Simulation summary

compound	symmetry	functional	result	experimental value
zinc-blende GaAs	F-43m	r2SCAN, quasi-harmonic to first order, at constant pressure, with the electrons' part, if any	heat capacity at constant pressure at 300 K by r2SCAN 46.6 J/(mol K)	heat capacity = 50.6 J/(mol K) (zincblende, 300 K)
ordered Hg0.25Cd0.75Te	I-42m	GGA-PBEsol	lowest optical phonon at the zone centre (negative if imaginary) 28.48 cm⁻¹; mean linear thermal expansion coefficient at 300 K 4.766 10⁻⁶/K; mean Grüneisen parameter at 300 K 0.504; heat capacity at constant pressure at 300 K 48.88 J/(mol K); entropy at 298.15 K 98.18 J/(mol K)	-